Computed values

Within r2SCAN+U+rVV10, TlYCrBr6 (#5) is found to have an effective mass of holes in a direction inclined at 5° to [10−1] of 2.3 m_e, a m_h* along b of 12 m_e and an effective mass of holes in a direction inclined at 3° to [101] of 43 m_e.

ordered SrBr1.6Cl0.4 (#85) was studied in r2SCAN+rVV10, where its effective mass of holes in the a–b plane equals 8.7 m_e and its effective hole mass along the crystallographic c axis equals 13 m_e.

Within r2SCAN+U+rVV10, Rb3HgMn2Cl9 (P-3m1) is found to have an effective mass of holes in the a–b plane of 3.0 m_e and an effective hole mass along the crystallographic c axis of 4.5 m_e.

Within r2SCAN+rVV10, Ba8P3NCl4 (#166) is found to have an effective mass of holes in the a–b plane of 4.8 m_e and an effective hole mass along the crystallographic c axis of 16 m_e.